{"formula": "YGeSbO₆", "sg": "P312", "case": "temperature: 300", "xc": "Boltzmann equation in PET-MAD, on a structure that the potential relaxed and DFT didn't", "mean phonon thermal conductivity κ_ph at 300 K from the Peierls-Boltzmann equation with a learned interatomic potential [W/(m·K)]": 13.78, "MLIP-BTE lattice thermal conductivity κ_L in the best-conducting direction at 300 K [W/(m·K)]": 15.17, "smallest principal value of the MLIP-based BTE lattice thermal conductivity tensor at 300 K [W/(m·K)]": 11.01, "lattice thermal conductivity anisotropy ratio κ_max/κ_min at 300 K (BTE, machine-learned potential)": 1.38, "directionally averaged lattice thermal conductivity κ_L of the isotopically pure crystal at 300 K from the phonon BTE with an ML potential [W/(m·K)]": 13.92, "mode-averaged relative phonon linewidth ⟨Γ/ω⟩ (MLFF + BTE, 300 K) [%]": 0.96}
{"formula": "alpha-LiAlSi₂O₆", "xc": "SCAN", "formation energy per atom [eV atom⁻¹]": -3.1, "experiment": "formation enthalpy -3047 kJ/mol, or -3.1576 eV/atom (α-spodumene, 298 K)"}
{"formula": "face-centered cubic Al(111) on body-centered cubic Nb(100), fit 3", "xc": "r2SCAN+rVV10", "ideal work of separation [J/m^2]": 3.55, "minimum interfacial distance [angstrom]": 2.64, "work function of Al minus that of Nb [eV]": 0.436}
{"formula": "Bi₁₀Mo₃O₂₄", "sg": "C2", "case": "electron trapped by its own lattice distortion", "xc": "r2SCAN", "trapping energy E_trap [eV]": 0.82, "energy level below the conduction band minimum [eV]": 1.80, "distortion energy E_dist [eV]": 0.98}
{"formula": "trigonal Sb₂Te(0001) on monoclinic SrSiO₃(101̄)", "xc": "r2SCAN+rVV10", "minimum interfacial distance [angstrom]": 2.84, "interfacial dipole [eV]": 0.114}
{"formula": "ordered BeS₀.₅Se₀.₅", "sg": "P4̄m2", "xc": "optPBE-vdW", "cell volume per atom [Å³ per atom]": 16}
{"formula": "Mg₃IrPd₂Ga₃", "sg": "P6̄2m", "xc": "r2SCAN", "N_5d(E_F) of Ir in states/(eV·Ir atom)": 0.53, "N_4d(E_F) of Pd in states/(eV·Pd atom)": 0.12, "N_4s(E_F) of Ga in states/(eV·Ga atom)": 0.065, "N_4p(E_F) of Ga in states/(eV·Ga atom)": 0.38}
{"formula": "orthorhombic CuNb₂O₆", "xc": "r2SCAN", "specific heat capacity at constant volume c_V (T = 298 K) [J/g·K]": 0.490}
{"formula": "Y₃PSe₂", "sg": "Immm", "xc": "r2SCAN", "formation energy per atom [eV atom⁻¹]": -2.0}
{"formula": "Hf₂Ir₂Al", "sg": "Immm", "xc": "r2SCAN", "interband contribution to ε_2 at 3 eV": 13, "interband contribution to ε_2 at 5 eV": 11}
{"formula": "NbB₆", "sg": "R3̄m", "xc": "r2SCAN", "G-modulus [GPa]": 247, "E-modulus [GPa]": 563}
{"formula": "NbPt₄Se₁₀", "sg": "C2/m", "xc": "r2SCAN+rVV10", "formation energy per atom [eV atom⁻¹]": -0.5}
{"formula": "Y₂PtAgAl₄", "sg": "Amm2", "xc": "r2SCAN", "ω_p [eV]": 3.29, "√⟨v_F²⟩ [×10⁵ m/s]": 5.43, "resistivity–mean free path product (ρλ) [×10⁻¹⁶ Ω m²]": 27.3, "minimum plasma energy ħω_p [eV]": 2.25, "highest plasma frequency ω_p in any direction [eV]": 3.92, "ρλ along the most favorable axis [×10⁻¹⁶ Ω m²]": 19.4}
{"formula": "Mg₂ScS₃", "sg": "P3̄m1", "case": "(011̄3) surface plane", "xc": "r2SCAN+rVV10", "specific surface energy [J/m^2]": 0.8}
{"formula": "Sc₂ZrPtO", "sg": "P4/mmm", "xc": "r2SCAN", "number of 3d electrons per scandium atom in filled states": 1.8, "scandium 3d band centre (filled states only, Fermi level at zero) [eV]": -2.12, "number of 4d electrons per zirconium atom in filled states": 3.0, "zirconium 4d band centre (filled states only, Fermi level at zero) [eV]": -2.13, "number of 5d electrons per platinum atom in filled states": 8.9, "platinum 5d band centre (filled states only, Fermi level at zero) [eV]": -3.30}
{"formula": "KNpVBr6", "sg": "P-31c", "xc": "r2SCAN+U+rVV10", "m_e* (DOS) [m0]": 18, "300 K effective density of conduction-band states N_C [cm⁻³]": 1.9e+21, "CB1–CB2 separation within the CBM spin channel [eV]": 0.00, "hole DOS mass m_dh [m0]": 16, "hole effective density of states (Nv) at 300 K [cm⁻³]": 1.6e+21, "energy separation to the next valence band of the same spin [eV]": 0.00}
{"formula": "Rb2HgSnBr6", "sg": "R-3", "xc": "r2SCAN+SOC", "spin splitting of the valence band [meV]": 0.00, "spin-splitting coefficient α_VB [eV Å]": 0.00, "spin-splitting energy ΔE (CB) [meV]": 0.00, "spin-splitting coefficient α_CB [eV Å]": 0.00}
{"formula": "PbBeF₄", "sg": "I4₁/amd", "xc": "r2SCAN", "avg. Bader charge (Pb) [e]": 1.67, "avg. Bader charge (Be) [e]": 1.78, "avg. Bader charge (F) [e]": -0.86}
{"formula": "Ni₂MnGa", "sg": "I4/mmm", "case": "(100) surface plane, film thickness 7.5 Å", "xc": "WC", "remark": "doubtful: it includes the strain energy of another functional's geometry", "specific surface energy [J/m^2]": 2.3}
{"formula": "Nb2H", "sg": "C222", "xc": "vdW-DF-cx", "DOS within ~0.2 eV of E_F [states/eV per atom]": 0.602, "Fermi-surface average of v_F [10⁵ m/s]": 4.912, "Drude plasma energy ħω_p averaged over directions [eV]": 6.163, "orientationally averaged ρλ figure of merit [10⁻¹⁶ Ω m²]": 8.094}
{"formula": "LiBi₃S₅", "sg": "P1̄", "xc": "r2SCAN+rVV10", "G-modulus [GPa]": 22, "E-modulus [GPa]": 55}
{"formula": "Cu3Au-type HfIr₃(110) on orthorhombic SrGd₂O₄(001)", "xc": "r2SCAN+rVV10", "remark": "this method failed a lab check: work of separation", "ideal work of separation [J/m^2]": 1.81}
{"formula": "Tl₃Mg₂SbTe₆", "sg": "C2/m", "xc": "r2SCAN+rVV10", "electronic density of states at the Fermi level N(E_F) [per eV per atom]": 0.49}
{"formula": "P63/mmc Mg(0001) on Imm2 SrSi6N8(010)", "xc": "r2SCAN+rVV10", "remark": "this method failed a lab check: work of separation", "ideal work of separation [J/m^2]": 1.71}
{"formula": "SnGeTe2", "sg": "Pmc21", "case": "sheet, 2 layers", "xc": "r2SCAN+rVV10", "remark": "doubtful: the cells may differ in a second way, such as a distortion that only some of them made, so their differences needn't come from the stated change", "cleaving energy [J/m^2]": 0.6}
{"formula": "Ba₃Mg₂In", "sg": "Cmmm", "xc": "r2SCAN", "ε_1 at 633 nm": -6.1, "imaginary dielectric function ε_2(633 nm)": 13}
{"formula": "CaMgCu2P2", "sg": "P-3m1", "case": "neutral Ca interstitial, 24-atom cell, from the pure elements", "xc": "HSE06", "remark": "doubtful: it includes the strain energy of another functional's geometry", "defect formation energy [eV]": 2.8}
{"formula": "K4Np3VS8", "sg": "R-3m", "xc": "r2SCAN+rVV10", "cell volume per atom [Å³ per atom]": 25}
{"formula": "Li₂Mg₂Si₄O₁₁", "sg": "P1̄", "case": "at T = 300 K", "xc": "r2SCAN", "frequency at which the normalised accumulated lattice thermal conductivity for 100 nm crystallites reaches 50% [cm^-1]": 68, "frequency at which the normalised accumulated lattice thermal conductivity for 100 nm crystallites reaches 90% [cm^-1]": 425}
{"formula": "hexagonal Laves phase LaOs₂", "xc": "r2SCAN+rVV10", "formation energy per atom [eV atom⁻¹]": 0.0}
{"formula": "Co₃Pt₆Ni₂Pd", "sg": "P1̄", "xc": "PBEsol+SOC", "DOS within ~0.4 eV of E_F [states/eV per atom]": 1.281, "highest spin moment of any atom [μ_B]": 1.915, "magnitude of the largest atomic orbital magnetic moment [μ_B]": 0.073}
{"formula": "W₁₀CuAg", "sg": "Immm", "xc": "r2SCAN+SOC", "formation energy per atom [eV atom⁻¹]": 0.4}